DFT results

compound, symmetry, theory, "Eg,dir − Eg (HSE06+SOC) [eV]", HSE06 energy gap without minus with spin-orbit interaction [eV]
MoB₂P₄, P6₃mc, HSE06 with spin-orbit coupling, 0.23, 0.10
Ti3Pt4Sb4, I-42m, HSE06 with spin-orbit coupling, 0.23, 0.05
TlZnBr3, Pm-3m, HSE06 with spin-orbit coupling, 0.67, 0.15